Calculated properties

NpRh2Al (I4/mmm) / r2SCAN meta-GGA / cell volume: 137.2 Å³ / number of atoms in the cell: 8 / volume per atom: 17.15 Å³
AsIn3PSb (P3m1, no. 156) / DFT (PBEsol) / cell volume (Z = 1): 175.7 Å³
Ce2GeSi3 (P-6m2, no. 187) / DFT (PBE) / cell volume: 122.2 Å³ / number of atoms in the cell: 6 / volume per atom: 20.37 Å³
Al2Fe3Ga (P4/mmm, no. 123) / PET-OMat-S (machine-learned potential) / cell volume (6 atoms): 71.76 Å³